DFT results

Within r2SCAN shifted to the HSE06 gap, AgAlF6Mg (No. 163) is found to have a refractive index at long wavelengths of 1.42, an electronic permittivity of 2.03, a refractive index at 589 nm of 1.43, a birefringence at long wavelengths of 0.003, a birefringence at 589 nm of 0.003 and a Abbe number of 94.
Within r2SCAN, the (100) face of ordered Sr0.05Ca0.95 (No. 123) (terminated by 10 Ca over SrCa9 and, on the other side, terminated by SrCa9 over 10 Ca) is found to have a mean surface energy of 0.48 J/m² and a mean tensile surface stress averaged over directions of 0.3 N/m.